Computed values

Calculations on ordered Zr0.5Ti0.5As (P-3m1) with r2SCAN yield a bulk elastic modulus of 125 GPa.
Calculations on TiMoC2 (P6_3/mmc) with r2SCAN yield a bulk elastic modulus of 317 GPa.
Calculations on CaSb3Se6 (P2_1/m) with r2SCAN+rVV10 yield a bulk elastic modulus of 34 GPa.
Calculations on RbCu2TaTe4 (Ama2) with r2SCAN yield a bulk elastic modulus of 19 GPa.